{"compound": "ErCoCu", "space_group": "Imma", "method": "PET-OMat-S (machine-learned potential)", "bulk modulus [GPa]": 108}
{"compound": "RbDyO2", "space_group": "R-3m", "system": "Dy on Rb's site", "method": "r2SCAN with HSE06 band edges", "remark": "further charges may be stable", "unpaired electrons outside 4f shells (charge +2)": 0.00, "unpaired electrons outside 4f shells (charge +1)": 1, "unpaired electrons outside 4f shells (charge -1)": 3}
{"compound": "Sr8AlRh3O16", "space_group": "I-42m", "method": "DFT (r2SCAN)", "density [g/cm³]": 5.71}
{"compound": "PdPtCu4", "space_group": "Cmcm", "method": "DFT (r2SCAN)", "interband ε2 (3 eV)": 11, "interband ε2 (5 eV)": 5.4}
{"compound": "PbAs2O6", "space_group": "P-31m", "method": "DFT (r2SCAN)", "density [g/cm³]": 6.57, "energy above competing phases [meV/atom]": -67, "cohesive energy [eV/atom]": 4.24, "experiment": "density 6.42 g/cm³ (288 K, specific gravity 15/15 C, crystalline salt)"}
{"compound": "BiMnO(AsO4)", "space_group": "P-1", "method": "r2SCAN+U", "electron mass (at 13° from a) [m_e]": 0.70, "electron mass (at 20° from the normal to the ac plane) [m_e]": 0.95, "electron mass (at 8° from the normal to the ab plane) [m_e]": 4.1}
{"compound": "In3AlP4", "space_group": "R3m", "system": "fixed In3AlAs4 cell", "method": "DFT (r2SCAN)", "lowest optical phonon at the zone centre (negative if imaginary) [cm⁻¹]": 49.53}
{"compound": "Co(N2H5)2(SO4)2", "space_group": "P-1", "method": "r2SCAN+U+rVV10", "Neel temperature [K]": 1.9, "mean field temperature [K]": 7.1, "Curie Weiss temperature [K]": -7.3, "magnon bandwidth [meV]": 1.2, "fastest magnon speed [km/s]": 0.97, "slowest magnon speed [km/s]": 0.06, "experiment": "Néel temperature 1.6 K (triclinic, long-range ordering of weakly coupled chains, heat capacity)"}
{"compound": "Sc2Zr2N3", "system": "(001)-oriented slab, roughly 11 angstroms thick, using the ordered phase's crystallographic axes, outermost zirconium atoms replaced by titanium", "method": "DFT (PBEsol)", "work function [eV]": 3.4}
{"compound": "KCrF3", "space_group": "C2/m", "system": "(010) facet, half a layer of K termination above F, from the bulk band edges", "method": "r2SCAN+U", "surface electron affinity [eV]": 0.7}
{"compound": "half-Heusler HoPdBi", "method": "r2SCAN with spin–orbit coupling", "remark": "The undoped crystal's own electrons and holes change the coefficient by 10 μV/K or more up to 10¹⁹ per cm³ at 300 K, up to 10²⁰ at 600 K and up to 10²⁰ at 900 K, and the second set's often at heavier doping and lower temperature too. Those values, of which some even have their sign reversed, hang on the gap, and on giving electrons and holes the same relaxation time. In the DFT code and without spin-orbit coupling, HSE06 gives these bands a gap of 0.15 eV", "undoped conductivity over relaxation time (300 K) [×10¹⁸ per Ω m s]": 0.80, "undoped conductivity over relaxation time (600 K) [×10¹⁸ per Ω m s]": 3.5, "undoped conductivity over relaxation time (900 K) [×10¹⁸ per Ω m s]": 7.7}
{"compound": "ScWN3", "space_group": "R3c", "system": "Sc on W's site", "method": "hybrid DFT (HSE06)", "transition level above valence band (+3/-3) [eV]": 1.32, "transition level below conduction band (+3/-3) [eV]": 1.12}
{"compound": "La2Te3", "space_group": "R-3c", "method": "AM05", "electron effective mass [m_e]": 0.88}
{"compound": "BiB3O6", "space_group": "Pca21", "system": "at 600 K", "method": "DFT (r2SCAN)", "median free path (heat carriers) [nm]": 3.0, "median speed (heat carriers) [km/s]": 2.2, "median lifetime (heat carriers) [ps]": 1.2}
{"compound": "Rb3Pb2Br3Cl4", "space_group": "Imm2", "method": "r2SCAN+rVV10", "energy above hull [meV/atom]": 77, "cohesive energy [eV/atom]": 3.20, "density [g/cm³]": 3.93, "formation energy with spin-orbit coupling [eV/atom]": -1.623}
{"compound": "Sc4RuPd2Sn", "space_group": "R-3m", "system": "119Sn Mössbauer spectrum", "method": "DFT (r2SCAN)", "isomer shift against CaSnO3 or SnO2 (Sn) [mm/s]": 1.90, "quadrupole splitting (Sn) [mm/s]": 0.01, "field gradient Vzz (Sn) [×10²¹ V/m²]": -0.086, "field gradient's asymmetry (Sn)": 0.00}
{"compound": "KMo3O6(PO4)2", "space_group": "P21/m", "method": "r2SCAN+U", "mean Bader charge (K) [e]": 0.91, "mean Bader charge (Mo) [e]": 2.81, "mean Bader charge (P) [e]": 3.91, "mean Bader charge (O) [e]": -1.23}
{"compound": "Li2La2Rh4B", "space_group": "I4/mmm", "method": "DFT (r2SCAN)", "nearest neighbours (Rh–B) [Å]": 2.08, "nearest neighbours (Li–B) [Å]": 2.40, "nearest neighbours (La–Rh) [Å]": 2.95}
{"compound": "C7H8O3S", "space_group": "P212121", "method": "r2SCAN+rVV10", "electron effective mass [m_e]": 6.10}
{"compound": "Ba2Zn4Ga3Si", "space_group": "P-4m2", "method": "DFT (r2SCAN)", "density [g/cm³]": 5.94}
{"compound": "SrMgTe2", "space_group": "R-3m", "method": "r2SCAN+rVV10", "nearest neighbours (Mg–Te) [Å]": 3.02, "nearest neighbours (Sr–Te) [Å]": 3.29}
{"compound": "MnGeSe4", "space_group": "P2/m", "system": "T/K = 300", "method": "r2SCAN+rVV10", "median free path (heat carriers) [nm]": 41, "median speed (heat carriers) [km/s]": 2.4, "median lifetime (heat carriers) [ps]": 14}
{"compound": "CsI3", "space_group": "Pnma", "system": "(010) facet", "method": "the study of adsorption in HSE06+D4 (starting from r2SCAN+rVV10's structures)", "adsorption energy of CO by HSE06+D4 [eV]": -0.19}
{"compound": "Pt2AlSn", "space_group": "P21/m", "method": "DFT (r2SCAN)", "reflectance (450 nm) [%]": 48, "reflectance (550 nm) [%]": 52, "reflectance (633 nm) [%]": 56, "reflectance (650 nm) [%]": 57}